According to r2SCAN+rVV10, tetragonal FeWO4Cl [P4/nmm] has a total magnetic moment per atom of 0.00 μB/atom.

At the r2SCAN meta-GGA level, orthorhombic LaGe5 [Immm] shows a total magnetic moment per atom of 0.00 μB/atom.